First-principles data

fcc Ca (3 GPa) was studied in PET-OMAD-S (machine-learned potential), where its longitudinal speed of sound in a polycrystal equals 4.551 km/s, its transverse speed of sound in a polycrystal equals 2.306 km/s and its elastic Debye temperature equals 234.8 K. Experiment gives Ca (Fm-3m) at ambient pressure a transverse speed of sound of 2.49 km/s and a Debye temperature of 239 K (calorimetric). Experiment gives Ca (α (Cu type, fcc), Fm-3m) at ambient pressure a longitudinal speed of sound of 4180 m/s.
rock-salt BaO (space group Fm-3m) was studied in PET-OMAD-S (machine-learned potential), where its longitudinal speed of sound in a polycrystal equals 4.503 km/s, its transverse speed of sound in a polycrystal equals 2.502 km/s and its elastic Debye temperature equals 301.1 K. When BaO (Fm-3m) is measured, the longitudinal speed of sound is 4.523 km/s (rock salt, 298 K, adiabatic, Hill average of single-crystal constants, ultrasonic pulse), the transverse speed of sound is 2.473 km/s (rock salt, 280 K, adiabatic, Hill average of single-crystal constants, ultrasonic pulse) and the Debye temperature is 296.4 K (rock salt, 280 K, from elastic constants, Hill average of single-crystal constants).
epsilon-CoSi (1.5 GPa) was studied in PBEsol, where its longitudinal speed of sound in a polycrystal equals 7.840 km/s, its transverse speed of sound in a polycrystal equals 4.358 km/s and its elastic Debye temperature equals 660.2 K. In the lab, CoSi (B20, P213) at ambient pressure shows a Debye temperature of 625 K (from elastic constants).
Within PBEsol, B$_4$P$_3$N (space group Cm, monoclinic) is found to have a longitudinal speed of sound in a polycrystal of 11.46 km/s, a transverse speed of sound in a polycrystal of 7.216 km/s and an elastic Debye temperature of 1094 K.
Be2C (space group Fm-3m) (-0.8% uniaxial strain along [111]) was studied in PBEsol, where its longitudinal speed of sound in a polycrystal equals 14.60 km/s, its transverse speed of sound in a polycrystal equals 9.820 km/s and its elastic Debye temperature equals 1699 K.
Within PBEsol, ordered Sc$_{0.5}$Ga$_{0.5}$N (space group P3m1, trigonal) (ε$_{biax}$ = -1% in the (0001) plane) is found to have a longitudinal speed of sound in a polycrystal of 7.198 km/s, a transverse speed of sound in a polycrystal of 3.517 km/s and an elastic Debye temperature of 504.8 K.
C15 NaPt2 (space group Fd-3m) was studied in PBEsol, where its longitudinal speed of sound in a polycrystal equals 4.319 km/s, its transverse speed of sound in a polycrystal equals 2.422 km/s and its elastic Debye temperature equals 309.6 K.
Within PET-OMAD-S (machine-learned potential), L12 PtCu$_3$ (4.5 GPa) is found to have a longitudinal speed of sound in a polycrystal of 4.603 km/s, a transverse speed of sound in a polycrystal of 2.219 km/s and an elastic Debye temperature of 324.1 K.